Computed values

We ran HSE06 hybrid DFT on cubic Cs2NaInH6 (space group Fm-3m) and found that its computed energy band gap is 2.2 eV.
We ran r2SCAN meta-GGA on monoclinic ordered Ta0.5Nb0.5Sb2 (space group Cm) and found that its V/N is 23 Å³/atom.